DFT results

SnFeAg2Se4 in Pmn2_1 by r2SCAN+rVV10 => heat of formation -0.28 eV atom⁻¹; vs experimental value: SnFeAg2Se4 (phase not stated): formation enthalpy -252.4 kJ/mol (298 K, EMF of galvanic cells)
Bi2Sr3Se6 in R-3m by rVV10 => heat of formation -1.31 eV atom⁻¹
InCo2Mg in P4/mmm by DFT (PBEsol) => heat of formation 0.10 eV atom⁻¹
Al32Si15CTe16 in P-4 by HSEsol => heat of formation -0.19 eV atom⁻¹
AlIn3Ca6 in P2_1/m by r2SCAN meta-GGA => heat of formation -0.41 eV atom⁻¹
CdTlBr2F in P2_1/m by r2SCAN+rVV10 => heat of formation -1.42 eV atom⁻¹
Ga7As4Sb3 in R3m by HSE06 hybrid DFT => heat of formation -0.34 eV atom⁻¹
SnGa2Ag8 in Imm2 by r2SCAN meta-GGA => heat of formation 0.04 eV atom⁻¹
Cs2NiP2S6 in P21/c by r2SCAN+rVV10 => heat of formation -0.87 eV atom⁻¹
AuSn2Bi in R-3m by DFT (PBEsol) => heat of formation -0.07 eV atom⁻¹
K2Se5 (dipotassium pentaselenide) in C2/m by DFT-LDA => heat of formation -0.67 eV atom⁻¹
ScBiSe3 in P21/m by DFT (PBEsol) => heat of formation -1.02 eV atom⁻¹
Fe2ReSi3 in Cmmm by MS-B86bl (remark: doubtful) => heat of formation -0.09 eV atom⁻¹
Al3B2P3As2 in R3m by HSE06 hybrid DFT (remark: doubtful: it includes the strain energy of another functional's geometry) => heat of formation -0.30 eV atom⁻¹
CuPdSc2 in P4/mmm by MACE-MPA-0 (machine-learned potential) => heat of formation -0.59 eV atom⁻¹
OsSbS in P2_1/c by r2SCAN meta-GGA => heat of formation -0.34 eV atom⁻¹
Cs2(NO3)Br in Imm2 by rev-vdW-DF2 => heat of formation -1.31 eV atom⁻¹
Zn3MgSeTe3 in Pmm2 by r2SCAN+rVV10 => heat of formation -0.73 eV atom⁻¹
In2GeS in I-42d by HSE06 hybrid DFT => heat of formation -0.29 eV atom⁻¹
SnCuU in P6_3/mmc by r2SCAN meta-GGA => heat of formation -0.20 eV atom⁻¹
rutile chromium(IV) oxide by revPBE+D3 => heat of formation -1.80 eV atom⁻¹; vs experimental value: formation enthalpy -596.2 kJ/mol (298 K)
Al4AuCo2 in Imm2 by vdW-DF-cx (remark: doubtful: it includes the strain energy of another functional's geometry) => heat of formation -0.26 eV atom⁻¹
Al3NiCo4 in Cmmm by r2SCAN meta-GGA (remark: doubtful: it includes the strain energy of another functional's geometry) => heat of formation -0.37 eV atom⁻¹
RhScGe in P-62m by DFT-LDA (remark: doubtful: it includes the strain energy of another functional's geometry) => heat of formation -1.04 eV atom⁻¹